Formula & Space group & Theory & Remark & Result \\
\hline
HfSTe & Aem2 & r²SCAN+rVV10 & - & cell volume V 325.2 Å³; number of atoms in the cell 12 \\
LuNi4Sn & F-43m & r²SCAN+rVV10 & - & cell volume V (24 atoms) 328.4 Å³ \\
InS2H & Pmn21 & DFT-r2SCAN & - & cell volume V 147.5 Å³; number of formula units Z 2 \\
Ni2TmGe & Pnma & DFT-r2SCAN & - & cell volume V (16 atoms) 243.2 Å³ \\
Cu7P & Fm-3m & BLYP & - & cell volume V 415.9 Å³; number of formula units Z 4 \\
Ba5Mg & P-62m & DFT-r2SCAN & - & cell volume V 328.6 Å³; number of formula units Z 1 \\
Re2WS5Te & P3m1 & r²SCAN+D3(BJ) & - & cell volume V (Z = 1) 169.4 Å³ \\
AlB2-type zirconium boride & - & DFT-PBEsol & - & cell volume V (3 atoms) 30.27 Å³ \\
In2AgS3I & Cm & DFT (LDA) & - & cell volume V (14 atoms) 368.1 Å³; volume per atom 26.29 Å³ \\
InB3As2Sb2 & R3m & DFT-PBEsol & - & cell volume V (hexagonal axes) 454.4 Å³; number of formula units Z 3 \\
Ra5Ta4O15 & P-3m1 & DFT-HSE06 & - & cell volume V 360.5 Å³; number of atoms in the cell 24; volume per atom 15.02 Å³ \\
Ce3Ni2Sn7 & Cmmm & DFT-r2SCAN & - & cell volume V 579.6 Å³; number of formula units Z 2; volume per atom 24.15 Å³ \\
ScPO4 (scandium(III) phosphate) & Cmcm & SevenNet-l3i5+D3(BJ) (machine-learned potential) & - & cell volume V 284.4 Å³; number of atoms in the cell 24 \\
Si2SnGe & Cc & MS-PBEl & - & cell volume V 385.9 Å³; number of formula units Z 4 \\
Cd2Hg2S3Se & Pmm2 & DFT-r2SCAN & - & cell volume V 213.2 Å³; number of formula units Z 1 \\
SnPt2Y2Ge & P-4m2 & SCAN & - & cell volume V (6 atoms) 136.0 Å³ \\
LaRhH6 & R-3m & DFT-PBEsol & - & cell volume V (hexagonal axes, 24 atoms) 211.7 Å³ \\
AlSc3YN5 & Cm & SevenNet-0 (machine-learned potential) & - & cell volume V 230.7 Å³; number of atoms in the cell 20 \\
Rb2HOBr & P21/m & PET-OMAD-S (machine-learned potential) & - & cell volume V (10 atoms) 255.3 Å³ \\
BaMn2As2O & P4/mmm & DFT-r2SCAN & - & cell volume V 113.8 Å³; number of atoms in the cell 6; volume per atom 18.96 Å³ \\
Ag2MgCs2P2 & C2/m & DFT-HSE06 & - & cell volume V 533.5 Å³; number of formula units Z 2 \\
V5Fe & Cmmm & MACE-MPA-0 (machine-learned potential) & - & cell volume V (Z = 2) 154.4 Å³; volume per atom 12.87 Å³ \\
Au5Sc & P4/mmm & vdW-DF & doubtful: it relaxed to a cell whose proportions differ from the given one's by over 8% & cell volume V (Z = 1) 116.8 Å³ \\
Al2Ga2ScN5 & P-1 & DFT-PBE & - & cell volume V 192.7 Å³; number of atoms in the cell 20 \\